Within r2SCAN, Pd2Ni13 (space group P-1) is found to have a conventional cell volume of 167.9 Å³, a number of formula units Z of 1 and a volume per atom of 11.19 Å³.

MgCd4Se5 (space group I-4) was studied in PET-OMAD-S (machine-learned potential), where its conventional cell volume (20 atoms) equals 554.6 Å³.

Within rVV10, In2ZrI6 (space group R-3) is found to have a conventional cell volume (hexagonal axes, Z = 3) of 1095 Å³ and a volume per atom of 40.55 Å³.

HfAlC2 (space group P4/mmm) was studied in PBEsol, where its conventional cell volume (Z = 1) equals 45.13 Å³ and its volume per atom equals 11.28 Å³.